Computed values

ScPdGa₅ (P4/mmm)
functional: DFT (r2SCAN)
average Bader charge of Sc: 1.43 e
average Bader charge of Pd: -0.94 e
average Bader charge of Ga: -0.10 e